Calculated properties

compound, space group, case, theory, result
CoSnSb, F-43m, -, r²SCAN, "ħω_p (intraband, unscreened) 4.19 eV; energy of the lowest-lying plasmon 16.74 eV; solar absorptance α_s (opaque) 48 %; visible transmittance T_vis at a film thickness of 10 nm 26 %; average imaginary part of the interband relative permittivity (800–2500 nm) 24"
ordered CdSe0.75Te0.25, Pm, "Cl substituting for Se (site 3 of 3), 1 in 12", r²SCAN, lattice parameter along the a axis 7.222 Å; lattice parameter b 4.442 Å; lattice parameter c 7.680 Å; average of the 4 shortest interatomic distances from the doping site 2.834 Å; volumetric strain based on volume per atom 1.386 %